Simulation summary

r²SCAN+U+rVV10 predicts that Cl5CuPbRb (space group C2/c, no. 15) has a field gradient Vzz (Rb) of 3.58 ×10²¹ V/m², a field gradient's asymmetry (Rb) of 0.91, a quadrupole coupling size (Rb) of 11.6 MHz, a highest NQR line (Rb) of 6.53 MHz, a field gradient Vzz (Pb) of -17.7 ×10²¹ V/m² and a field gradient's asymmetry (Pb) of 0.44.
HSE06 predicts that Cd substituting for Ag in La2AgBi (space group P4/mmm) (1 in 8) (remark: doubtful: it includes the strain energy of another functional's geometry) has a substitution energy of -0.2 eV.
r2SCAN gives Ag2BiGa (space group R-3m, no. 166) a wavelength (dip in reflectance) of 420 nm and a reflectance (dip in reflectance) of 55 %.
r2SCAN predicts that Au3InMg (space group Cm, no. 8) (remark: metallic, and in good metals electrons carry most of the heat) has a bulk over shear modulus of 3.85, a longitudinal sound speed of 3.14 km/s, a transverse sound speed of 1.38 km/s, a mean sound speed of 1.56 km/s, a Debye temperature of 176 K and a minimum lattice thermal conductivity of 0.47 W/(m K).
r2SCAN predicts that TiTaMn (space group Imma) has a magnetic moment of 0.2 μB/atom.
HSE06+SOC gives conduction-band electrons in BO8P2RbZn (space group P-1, no. 2) a Seebeck coefficient at 900 K (doping 1e+18 per cm³) of -560 μV/K, a Seebeck coefficient at 900 K (doping 1e+19 per cm³) of -363 μV/K and a Seebeck coefficient at 900 K (doping 1e+20 per cm³) of -177 μV/K.
r²SCAN with HSE06's shift predicts that amorphous germanium-arsenic-tellurium-selenium (18 at.% Ge, 11 at.% As, 53 at.% Te and 18 at.% Se) (remark: a learned potential made the glass) has a refractive index at 1550 nm of 3.713.
r2SCAN predicts that CuNi2Zn (space group P4/mmm, no. 123) has a mean Bader charge (Ni) of -0.13 e, a mean Bader charge (Cu) of -0.03 e and a mean Bader charge (Zn) of 0.30 e.
LDA gives La2Cu2O5 (space group Pbam) (-1.2% biaxial strain in the (001) plane) a theoretical band gap of 0.0 eV.
r2SCAN gives P4Pt2Sr3 (space group C2/m, no. 12) a reflectance (450 nm) of 38 %, a reflectance (550 nm) of 35 %, a reflectance (633 nm) of 33 % and a reflectance (650 nm) of 33 %.
PBEsol predicts that an AuPd8Sn2(010) slab (space group Immm, no. 71) (10.8 Å film) has a surface energy of 1.6 J/m2.
HSE06 predicts that Al4CO4 (space group Cmc21, no. 36) (-1% biaxial strain in the (001) plane) has a theoretical smallest direct gap of 5.390 eV, an energy relative to the unstrained cell of 2.098 meV/atom and a mean in-plane stress, positive in tension of -2.656 GPa.
r2SCAN gives Ta2GaC MAX phase (space group P63/mmc) a shear modulus of 121 GPa and a Young's modulus of 306 GPa.
r2SCAN gives FeP4Si4 (space group P1, no. 1) (at 300 K) a frequency below which heat is carried in 100 nm grains (50%) of 145 cm-1 and a frequency below which heat is carried in 100 nm grains (90%) of 243 cm-1.
r²SCAN+rVV10 predicts that an IrSnTa(331) slab (space group F-43m, no. 216) (remark: may be polar) has a surface energy of 2.6 J/m2.
r2SCAN predicts that GaSn2Y2 (space group C2/m, no. 12) has an interband ε2 (3 eV) of 19 and an interband ε2 (5 eV) of 8.5.
r2SCAN gives C2GaTaTi2 (space group P63/mmc, no. 194) a mean interband ε2 from 800 to 2500 nm of 34.
r²SCAN+U gives YAcFe2O6 (space group Cm) a mean Bader charge (Y) of 2.23 e, a mean Bader charge (Fe) of 1.88 e, a mean Bader charge (Ac) of 2.28 e and a mean Bader charge (O) of -1.38 e.
PBEsol gives H6LaNaRu (space group F-43m, no. 216) (+2.25% shear strain between [001] and [110]) (remark: without LO-TO splitting) a highest zone-center phonon of 1801 cm-1.
HSE06+SOC predicts that holes in HgMgS2 (space group P-4m2, no. 115) has a highest power factor over relaxation time (300 K) of 12 ×10¹⁰ W/(m K² s), a highest power factor over relaxation time (600 K) of 41 ×10¹⁰ W/(m K² s) and a highest power factor over relaxation time (900 K) of 71 ×10¹⁰ W/(m K² s).
PBEsol predicts that Ag2InZn (space group I-4m2, no. 119) has a resistivity at 300 K of 10 μΩ cm.
HSE06 predicts that a vacancy on the zinc sublattice (V_Zn) in O4SiZn2-II has a transition level above valence band (-1/-2) of 1.55 eV and a transition level below conduction band (-1/-2) of 3.18 eV.
r²SCAN+U gives Mg2MnO4 (space group Cmmm) a vibrational free energy (50 K) of 78 meV/atom, a vibrational free energy (100 K) of 78 meV/atom, a vibrational free energy (200 K) of 73 meV/atom, a vibrational free energy (298 K) of 63 meV/atom, a vibrational free energy (600 K) of -3 meV/atom and a vibrational free energy (1000 K) of -145 meV/atom.
r2SCAN predicts that the (100) surface of CdZnGe2As4 (space group I-4) (ending in 2 As over CdZnGe2) has a tensile surface stress averaged over directions of 1.1 N/m.